Computed values

Q: What does r2SCAN+rVV10 give for chalcopyrite AgAlTe$_{2}$(110) on chalcopyrite AgGaTe$_{2}$(110) (remark: not checked against measurements)?
A: The hole barrier from AgAlTe$_{2}$ into AgGaTe$_{2}$ is -0.25 eV and the electron barrier from AgGaTe$_{2}$ into AgAlTe$_{2}$ is 0.71 eV.

Task: estimate the r2SCAN+rVV10 with HSE06 band edges result for tetragonal PrOBr(001) on tetragonal SnO$_{2}$(110) (remark: 4f levels left out).
Answer: hole barrier from PrOBr into SnO$_{2}$ 0.579 eV and electron barrier from SnO$_{2}$ into PrOBr 3.10 eV

Task: estimate the HSE06 result for chalcopyrite MgGeP$_{2}$(001) on cubic ZnSe(100) (remark: not checked against measurements).
Answer: hole barrier from MgGeP$_{2}$ into ZnSe -0.04 eV and electron barrier from ZnSe into MgGeP$_{2}$ -0.31 eV

Q: What does r2SCAN+rVV10 with HSE06 band edges give for cubic CsBr(110) on hexagonal MoTe$_{2}$(0001)?
A: The hole barrier from CsBr into MoTe$_{2}$ is -1.34 eV and the electron barrier from MoTe$_{2}$ into CsBr is 3.02 eV.

Task: estimate the r2SCAN+rVV10 with dielectric-dependent hybrid r2SCAN band edges result for cubic InAs(110) on chalcopyrite CuAlTe$_{2}$(110), fit 3 (remark: this method missed its lab check).
Answer: hole barrier from InAs into CuAlTe$_{2}$ 0.10 eV and electron barrier from CuAlTe$_{2}$ into InAs -1.85 eV

Task: estimate the r2SCAN+rVV10 with HSE06 band edges result for Pnma YAlO3(100) on P2/c ScTaO4(110).
Answer: hole barrier from YAlO$_{3}$ into ScTaO$_{4}$ -0.0269 eV and electron barrier from ScTaO$_{4}$ into YAlO$_{3}$ 1.54 eV

Task: estimate the r2SCAN+rVV10 with HSE06 band edges result for rhombohedral Ba$_{2}$BiSbO$_{6}$(10$\bar{1}$4) on tetragonal LaOF(100).
Answer: hole barrier from Ba$_{2}$BiSbO$_{6}$ into LaOF 1.21 eV and electron barrier from LaOF into Ba$_{2}$BiSbO$_{6}$ -2.49 eV

Q: What does r2SCAN+rVV10 with HSE06 band edges give for trigonal HfS$_{2}$(0001) on β-TeO$_{3}$(0001)?
A: The hole barrier from HfS$_{2}$ into TeO$_{3}$ is 2.24 eV and the electron barrier from TeO$_{3}$ into HfS$_{2}$ is 0.94 eV.

Q: What does r2SCAN+rVV10 with HSE06 band edges give for cubic Mg$_{2}$Sn(110) on fluorite CaF$_{2}$(110)?
A: The hole barrier from Mg$_{2}$Sn into CaF$_{2}$ is 8.06 eV and the electron barrier from CaF$_{2}$ into Mg$_{2}$Sn is -1.39 eV.

Q: What does r2SCAN+rVV10 with HSE06 band edges give for orthorhombic KCuO$_{2}$(110) on hexagonal MoTe$_{2}$(0001)?
A: The hole barrier from KCuO$_{2}$ into MoTe$_{2}$ is -0.751 eV and the electron barrier from MoTe$_{2}$ into KCuO$_{2}$ is 0.984 eV.

Task: estimate the r2SCAN+rVV10 with HSE06 band edges result for Imm2 SrSi6N8(100) on Pm-3m BaZrO3(100).
Answer: hole barrier from SrSi$_{6}$N$_{8}$ into BaZrO$_{3}$ 0.60 eV and electron barrier from BaZrO$_{3}$ into SrSi$_{6}$N$_{8}$ 0.36 eV

Q: What does r2SCAN+rVV10 with HSE06 band edges give for chalcopyrite CuInTe$_{2}$(001) on monoclinic Al$_{2}$O$_{3}$(100)?
A: The hole barrier from CuInTe$_{2}$ into Al$_{2}$O$_{3}$ is 2.31 eV and the electron barrier from Al$_{2}$O$_{3}$ into CuInTe$_{2}$ is -3.49 eV.

Q: What does r2SCAN+rVV10 with HSE06 band edges give for cubic RuSi(110) on cubic CdTe(110)?
A: The hole barrier from RuSi into CdTe is 1.09 eV and the electron barrier from CdTe into RuSi is 0.50 eV.

Task: estimate the r2SCAN+rVV10 with HSE06 band edges result for C-type Pr$_{2}$O$_{3}$(100) on tetragonal Ba$_{2}$SnO$_{4}$(001) (remark: 4f levels left out).
Answer: hole barrier from Pr$_{2}$O$_{3}$ into Ba$_{2}$SnO$_{4}$ -0.154 eV and electron barrier from Ba$_{2}$SnO$_{4}$ into Pr$_{2}$O$_{3}$ 0.469 eV

Task: estimate the r2SCAN+rVV10 with HSE06 band edges result for Fm-3m KBr(110) on P21/m V2O5(001).
Answer: hole barrier from KBr into V$_{2}$O$_{5}$ 2.10 eV and electron barrier from V$_{2}$O$_{5}$ into KBr 4.78 eV

Q: What does r2SCAN+rVV10 with HSE06 band edges give for monoclinic Ba$_{3}$As$_{14}$(010) on orthorhombic BaMgF$_{4}$(010), fit 2?
A: The hole barrier from Ba$_{3}$As$_{14}$ into BaMgF$_{4}$ is 5.76 eV and the electron barrier from BaMgF$_{4}$ into Ba$_{3}$As$_{14}$ is -1.95 eV.

Q: What does r2SCAN+rVV10 with HSE06 band edges give for orthorhombic Au$_{2}$O$_{3}$(010) on pyrochlore La$_{2}$Zr$_{2}$O$_{7}$(110)?
A: The hole barrier from Au$_{2}$O$_{3}$ into La$_{2}$Zr$_{2}$O$_{7}$ is 0.26 eV and the electron barrier from La$_{2}$Zr$_{2}$O$_{7}$ into Au$_{2}$O$_{3}$ is -2.79 eV.

Task: estimate the r2SCAN+rVV10 with HSE06 band edges result for F-43m InP(110) on Ia-3 Lu2O3(110).
Answer: hole barrier from InP into Lu$_{2}$O$_{3}$ 1.86 eV and electron barrier from Lu$_{2}$O$_{3}$ into InP -2.48 eV

Q: What does r2SCAN+rVV10 with dielectric-dependent hybrid r2SCAN band edges give for tetragonal CuInSe$_{2}$(110) on tetragonal AlInAs$_{2}$(112) [zincblende (110)], fit 2 (remark: not checked against measurements)?
A: The hole barrier from CuInSe$_{2}$ into AlInAs$_{2}$ is 0.02 eV and the electron barrier from AlInAs$_{2}$ into CuInSe$_{2}$ is -0.80 eV.

Q: What does r2SCAN+rVV10 with HSE06 band edges give for P-4m2 AlGaAs2(112) [zincblende (110)] on Cmce KO(110)?
A: The hole barrier from AlGaAs$_{2}$ into KO is 0.03 eV and the electron barrier from KO into AlGaAs$_{2}$ is -2.46 eV.

Task: estimate the r2SCAN+rVV10 with HSE06 band edges result for tetragonal Pb$_{2}$ZrTiO$_{6}$(110) [perovskite (100)] on hexagonal CuScO$_{2}$(11$\bar{2}$0).
Answer: hole barrier from Pb$_{2}$ZrTiO$_{6}$ into CuScO$_{2}$ -1.05 eV

Task: estimate the r2SCAN+rVV10 with HSE06 band edges result for hexagonal WSe$_{2}$(0001) on monoclinic Al$_{2}$O$_{3}$(100).
Answer: hole barrier from WSe$_{2}$ into Al$_{2}$O$_{3}$ 2.75 eV and electron barrier from Al$_{2}$O$_{3}$ into WSe$_{2}$ -2.47 eV

Task: estimate the r2SCAN+rVV10 with dielectric-dependent hybrid r2SCAN band edges result for tetragonal CdSiAs$_{2}$(110) on tetragonal AlGaAs$_{2}$(100) [zincblende (110)] (remark: not checked against measurements).
Answer: hole barrier from CdSiAs$_{2}$ into AlGaAs$_{2}$ 0.11 eV and electron barrier from AlGaAs$_{2}$ into CdSiAs$_{2}$ -0.21 eV

Task: estimate the HSE06 result for F-43m BeTe(110) on Fd-3m Si(110).
Answer: hole barrier from BeTe into Si -0.29 eV

Q: What does r2SCAN+rVV10 with HSE06 band edges give for ilmenite-type CaSnO$_{3}$(01$\bar{1}$2) on tetragonal GeO$_{2}$(110)?
A: The hole barrier from CaSnO$_{3}$ into GeO$_{2}$ is -0.00435 eV and the electron barrier from GeO$_{2}$ into CaSnO$_{3}$ is 1.05 eV.

Task: estimate the r2SCAN+rVV10 with HSE06 band edges result for skutterudite IrAs$_{3}$(110) on cubic Mg$_{2}$Sn(110).
Answer: hole barrier from IrAs$_{3}$ into Mg$_{2}$Sn 0.274 eV and electron barrier from Mg$_{2}$Sn into IrAs$_{3}$ 0.962 eV

Task: estimate the r2SCAN+rVV10 with HSE06 band edges result for c-BN(110) on tetragonal CdZnTe$_{2}$(100) [zincblende (110)].
Answer: hole barrier from BN into CdZnTe$_{2}$ -2.30 eV and electron barrier from CdZnTe$_{2}$ into BN 1.97 eV

Q: What does r2SCAN+rVV10 with HSE06 band edges give for tetragonal PbClF(001) on cubic GaAs(110), fit 2?
A: The hole barrier from PbClF into GaAs is -2.95 eV and the electron barrier from GaAs into PbClF is 0.0303 eV.

Task: estimate the HSE06 result for tetragonal ZnSnP$_{2}$(100) on chalcopyrite MgGeP$_{2}$(001) (remark: not checked against measurements).
Answer: hole barrier from ZnSnP$_{2}$ into MgGeP$_{2}$ 0.32 eV and electron barrier from MgGeP$_{2}$ into ZnSnP$_{2}$ -0.04 eV

Q: What does r2SCAN+rVV10 with HSE06 band edges give for trigonal Te(10$\bar{1}$0) on tetragonal CsN$_{3}$(112)?
A: The hole barrier from Te into CsN$_{3}$ is 1.34 eV and the electron barrier from CsN$_{3}$ into Te is -3.65 eV.

Task: estimate the r2SCAN+rVV10 with HSE06 band edges result for rhombohedral ZnGeO$_{3}$(0001) on cubic PbSe(111).
Answer: hole barrier from ZnGeO$_{3}$ into PbSe -3.51 eV

Q: What does r2SCAN+rVV10 with HSE06 band edges give for P21/c HfO2(11-1) on P63mc CdS(10-10)?
A: The hole barrier from HfO$_{2}$ into CdS is -1.83 eV and the electron barrier from CdS into HfO$_{2}$ is 1.64 eV.